V3Fe (P4/mmm) by r2SCAN → volume of the conventional unit cell 50.96 Å³, number of atoms in the cell 4
Ba6Au2NS (P2_1/c) by r2SCAN+rVV10 → volume of the conventional unit cell 695.0 Å³, number of formula units Z 2
sulfur(VI) oxide (P6_322) by r2SCAN → volume of the conventional unit cell 59.53 Å³, number of atoms in the cell 8
SnGeSi4 (I-4m2) by MS2 → volume of the conventional unit cell (Z = 2) 269.6 Å³